Calculated properties

DFT-r2SCAN gives Na$_2$Hg$_2$IrO$_6$ [C2/m, No. 12] a hole mass (at 7° from the normal to the ab plane) of 11 m_e, a hole mass (along b) of 14 m_e and a hole mass (at 7° from a) of 19 m_e.